Simulation summary

crystal	system	theory	theoretical widest gap near the Fermi level [eV]	theoretical gap between filled and empty levels [eV]	experimental value
fergusonite yttrium niobate	Sr substitutional on Nb, 1 in 4	DFT-PBEsol	2.490	0.000	undoped YNbO4 (C2/c): band gap = 4.1 eV